Simulation summary

At the DD-RSH-CAM level, phosphorus incorporated on the selenium sublattice (P_Se) in monoclinic AsSe2 (C2) (4c site (0.03, 0.28, 0.93)) shows a transition level ε(+/−) measured from the VBM of 0.66 eV and a transition level ε(+/−) measured down from the CBM of 1.17 eV. According to r2SCAN+rVV10 with HSE06 band edges, a cesium monovacancy (V_Cs) in monoclinic CsGaSe3 (P2_1/c) (remark: further charges may be stable) has a transition level ε(0/−) measured from the VBM of 0.65 eV and a transition level ε(0/−) measured down from the CBM of 2.08 eV. At the HSE06 hybrid DFT level, a cadmium–vacancy defect pair (Cd_Ga–V_Ga) in alpha-GaN (remark: Cd_Ga–v_Ga(+2) can rearrange into a lower defect; the host may rearrange around Cd_Ga–v_Ga(+2); Cd_Ga–v_Ga(+1) can rearrange into a lower defect; the host may rearrange around Cd_Ga–v_Ga(+1); Cd_Ga–v_Ga can rearrange into a lower defect) shows a transition level ε(2+/+) measured from the VBM of 0.50 eV and a transition level ε(2+/+) measured down from the CBM of 2.70 eV. At the HSE06 hybrid DFT level, an oxygen monovacancy (V_O) in monoclinic FLuO3Se (P2_1/m) (2e Wyckoff site, (x, y, z) = (0.08, 0.25, 0.47)) shows a transition level ε(2+/+) measured from the VBM of 1.38 eV, a transition level ε(2+/+) measured down from the CBM of 4.03 eV, a transition level ε(+/0) measured from the VBM of 2.12 eV and a transition level ε(+/0) measured down from the CBM of 3.30 eV. At the r2SCAN with HSE06 band edges level, aluminum incorporated on the silicon sublattice (Al_Si) in monoclinic O6Si2Zr (C2/c) (remark: further charges may be stable) shows a transition level ε(0/−) measured from the VBM of 1.90 eV and a transition level ε(0/−) measured down from the CBM of 4.89 eV. At the r2SCAN with HSE06 band edges level, silicon incorporated on the aluminum sublattice (Si_Al) in orthorhombic ordered Ga0.5Al0.5N (Pmc2_1) shows a transition level ε(+/0) measured from the VBM of 4.33 eV and a transition level ε(+/0) measured down from the CBM of 0.04 eV. At the DD-RSH-CAM level, titanium incorporated on the tantalum sublattice (Ti_Ta) in tetragonal KNaNdO5Ta (P4/nmm) (remark: further charges may be stable; 4f levels left out) shows a transition level ε(+/−) measured from the VBM of 2.52 eV and a transition level ε(+/−) measured down from the CBM of 4.29 eV. At the r2SCAN with HSE06 band edges level, nitrogen incorporated on the oxygen sublattice (N_O) in monoclinic La2O6PtZn (P2_1/c) (4e Wyckoff site, (x, y, z) = (0.26, 0.7, 0.05)) shows a transition level ε(+/0) measured from the VBM of 1.13 eV, a transition level ε(+/0) measured down from the CBM of 2.22 eV, a transition level ε(0/−) measured from the VBM of 1.64 eV and a transition level ε(0/−) measured down from the CBM of 1.71 eV. According to r2SCAN+rVV10 with HSE06 band edges, a rubidium-on-yttrium antisite (Rb_Y) in rhombohedral RbS2Y (R-3m) (remark: further charges may be stable) has a transition level ε(−/2−) measured from the VBM of 1.07 eV and a transition level ε(−/2−) measured down from the CBM of 2.20 eV. At the r2SCAN meta-GGA level, a silicon–vacancy defect pair (Si_Ge–V_O) in rutile GeO2 (P4_2/mnm) shows a transition level ε(2+/0) measured from the VBM of 1.70 eV. According to r2SCAN with HSE06 band edges, interstitial Si in 21R-SiC (R3m) (remark: further charges may be stable) has a transition level ε(4+/2+) measured from the VBM of 1.23 eV, a transition level ε(4+/2+) measured down from the CBM of 1.50 eV, a transition level ε(2+/0) measured from the VBM of 2.42 eV and a transition level ε(2+/0) measured down from the CBM of 0.32 eV. According to r2SCAN with HSE06 band edges, a hydrogen interstitial (H_i) in rhombohedral CdN3O6Tl (R3) has a transition level ε(+/0) measured from the VBM of 1.96 eV, a transition level ε(+/0) measured down from the CBM of 1.90 eV, a transition level ε(0/−) measured from the VBM of 2.41 eV and a transition level ε(0/−) measured down from the CBM of 1.45 eV.